Formula & Method & Spacing [Å] \\
\hline
Pd(111) on Sr-terminated orthorhombic perovskite-structured SrHfO$_3$(101) & r2SCAN+rVV10 & 2.39 \\
Bi(0001) on scheelite-structured CaWO$_4$(112) & r2SCAN+rVV10 & 1.97 \\
Sb(0001) on rutile-structured SnO$_2$(100) & r2SCAN+rVV10 & 2.33 \\
Bi(0001) on HfO$_2$(101) (tetragonal zirconia type) & r2SCAN+rVV10 & 2.55 \\
Ir(111) on Al$_2$O$_3$(100) (β-gallia type) & r2SCAN+rVV10 & 2.55 \\
Ru(0001) on scheelite-structured HfGeO$_4$(001) & r2SCAN+rVV10 & 1.49 \\
Ir(111) on orthorhombic perovskite-structured LaInO$_3$(100) & r2SCAN+rVV10 & 2.04 \\
Al3Sc(111) on CaF2(111) (fluorite structure) & r2SCAN+rVV10 & 2.15 \\